Simulation summary

CrB-type yttrium monosilicide was studied in HSE06+D3, where its enthalpy of formation equals -1.03 eV per atom. In the lab, it shows a formation enthalpy of -135 kJ/mol (298 K).
Within HSE06 + spin-orbit coupling, Cu3VSe4 (copper vanadium selenide) (P-43m, #215) is found to have an intrinsic carrier density at 900 K of 1.2e+16 per cm³.
ZrInGa2 (P4/mmm, #123) was studied in DFT-r2SCAN, where its Zr 4d partial density of states at the Fermi level per eV per Zr atom equals 0.58, its In 5s partial density of states at the Fermi level per eV per In atom equals 0.048, its In 5p partial density of states at the Fermi level per eV per In atom equals 0.21, its Ga 4s partial density of states at the Fermi level per eV per Ga atom equals 0.13 and its Ga 4p partial density of states at the Fermi level per eV per Ga atom equals 0.22.
MgSc2O4 (Imma, #74) was studied in r2SCAN+rVV10, where its enthalpy of formation equals -3.58 eV per atom.
Within DFT-r2SCAN, PdGaTeO6 (C2/c, #15) is found to have an rms displacement of Pd along the a axis at 298 K of 0.056 Å, an rms displacement of Pd along the b axis at 298 K of 0.056 Å, a Pd c-axis RMS displacement at 298 K of 0.058 Å, an rms displacement of Ga along the a axis at 298 K of 0.061 Å, an rms displacement of Ga along the b axis at 298 K of 0.058 Å and a Ga c-axis RMS displacement at 298 K of 0.079 Å.
Within r2SCAN+rVV10, CdAlCl4 (P-1) is found to have a bulk-to-shear modulus ratio of 1.84, a speed of sound (longitudinal) of 2.57 km s⁻¹, a transverse sound velocity of 1.44 km s⁻¹, a Debye sound velocity vD of 1.60 km s⁻¹, a Debye temperature of 160 K and a minimum lattice thermal conductivity κ_min of 0.34 W m-1 K-1.
Within DFT-r2SCAN, Y3ZnAl3 (C2/m, #12) is found to have a shear modulus μ of 47.2 GPa, an elastic modulus (E) of 116 GPa, a Poisson's ratio (μ) of 0.22, a D_calc of 4.21 g/cm^3, an incompressibility K of 69.8 GPa and a Ranganathan–Ostoja-Starzewski anisotropy index of 0.26.
Within DFT-r2SCAN, PdAu6Zn8 (R-3) is found to have a theoretical electronic band gap Eg with SOC included of 0.00 eV.
nickel (100) (Fm-3m)/ruthenium monosilicide (100) (P2_13) was studied in r2SCAN+rVV10 with HSE06 band edges (remark: this method failed a lab check: a barrier's change between two metals on one substrate), where its n-SBH equals 0.428 eV and its p-SBH equals 0.269 eV.
PdAu2Bi6 (P2_1/c, #14) was studied in r2SCAN+rVV10, where its mean atoms-in-molecules (AIM) charge on Pd equals -0.53 e, its mean atoms-in-molecules (AIM) charge on Au equals -0.68 e and its mean atoms-in-molecules (AIM) charge on Bi equals 0.31 e.
Within DFT-r2SCAN, CuAlF6 (R-3, #148) is found to have a theoretical band gap of 2.00 eV.
Within r2SCAN+rVV10, CuGa4AlTe8 (P-42m, #111) is found to have a bulk-to-shear modulus ratio of 1.71, a speed of sound (longitudinal) of 3.54 km s⁻¹, a transverse sound velocity of 2.03 km s⁻¹, a Debye sound velocity vD of 2.26 km s⁻¹, a Debye temperature of 217 K and a minimum lattice thermal conductivity κ_min of 0.44 W m-1 K-1.
The (101) facet of YNiGa (Pnma, #62) (non-spin-polarized) was studied in r2SCAN+rVV10, where its work function equals 3.07 eV.
CoPtFe6 (P-6m2) was studied in rev-vdW-DF2 (remark: not the ground state), where its density of states N(E) averaged over approximately EF ± 0.2 eV equals 1.205 states/eV per atom, its spin polarisation near the Fermi level equals -72.08 % and its maximum local spin moment equals 2.647 μ_B.
Within DFT-r2SCAN, FeSnRuO6 (P4_2nm, #102) is found to have a N(EF) with SOC of 0.04 per eV per atom.
V5AlC2 (Immm, #71) was studied in DFT-r2SCAN, where its 400–700 nm absorption cross section per volume of a sphere in water in the small-particle limit equals 13 μm²/μm³ and its 700–1350 nm absorption cross section per volume of a sphere in water in the small-particle limit equals 4.9 μm²/μm³.